Calculated properties

When a (001) slab of NiAu2 (thickness of about 13 Å, with substitution of the outermost Au by Ag) is calculated with PBEsol+DMFT, the Sommerfeld coefficient is 10.215 mJ/(mol K²).